C18H28CoN6O12 [P-1]; r²SCAN+rVV10 shifted to the HSE06 gap; zero-frequency electronic refractive index: 1.63; ε∞: 2.67; refractive index n (λ = 589 nm): 1.66; Δn(λ → ∞): 0.277; optical anisotropy Δn (589 nm): 0.302; Abbe number (νd): 38
ordered Cs0.5K0.5Cl3 [P2/m]; r²SCAN+rVV10 shifted to the HSE06 gap; zero-frequency electronic refractive index: 1.96; ε∞: 3.86; refractive index n (λ = 589 nm): 2.06; Δn(λ → ∞): 0.938; optical anisotropy Δn (589 nm): 1.120; direct optical absorption onset E_onset at 1 μm⁻¹: 3.74 eV
In2KBr3 [I4/mmm]; r²SCAN+rVV10 shifted to the HSE06 gap; zero-frequency electronic refractive index: 2.20; ε∞: 4.83; refractive index n (λ = 589 nm): 2.50; Δn(λ → ∞): 0.095; optical anisotropy Δn (589 nm): 0.254; direct optical absorption onset E_onset at 1 μm⁻¹: 2.19 eV
UCsSe2F [P2_1/m]; r²SCAN+rVV10 shifted to the HSE06 gap; zero-frequency electronic refractive index: 2.08; ε∞: 4.31; refractive index n (λ = 589 nm): 2.20; Δn(λ → ∞): 0.362; optical anisotropy Δn (589 nm): 0.507; direct optical absorption onset E_onset at 1 μm⁻¹: 2.58 eV
Sr2ScWO6 [P-1]; r²SCAN+U shifted to the HSE06 gap; zero-frequency electronic refractive index: 2.19; ε∞: 4.80; refractive index n (λ = 589 nm): 2.32; Δn(λ → ∞): 0.038; optical anisotropy Δn (589 nm): 0.139; direct optical absorption onset E_onset at 1 μm⁻¹: 2.47 eV
SnAg2SrSe2S2 [C2]; r²SCAN+rVV10 shifted to the HSE06 gap; zero-frequency electronic refractive index: 2.62; ε∞: 6.85; refractive index n (λ = 589 nm): 2.94; Δn(λ → ∞): 0.237; optical anisotropy Δn (589 nm): 0.381; direct optical absorption onset E_onset at 1 μm⁻¹: 2.06 eV
C16H12ClFO3S [P-1]; r²SCAN+rVV10 shifted to the HSE06 gap; zero-frequency electronic refractive index: 1.80; ε∞: 3.23; refractive index n (λ = 589 nm): 1.85; Δn(λ → ∞): 0.274; optical anisotropy Δn (589 nm): 0.310; Abbe number (νd): 20
Ce2LaLiN4 [Cmcm]; r²SCAN shifted to the HSE06 gap; zero-frequency electronic refractive index: 2.91; ε∞: 8.47; refractive index n (λ = 589 nm): 3.37; Δn(λ → ∞): 0.121; optical anisotropy Δn (589 nm): 0.214; direct optical absorption onset E_onset at 1 μm⁻¹: 2.27 eV